Computed values

HfZr3O8 [P1], Hf and Zr on each other's sites, charge: 0 by DFT (r2SCAN) -> formation energy of a close antisite pair 0.00 eV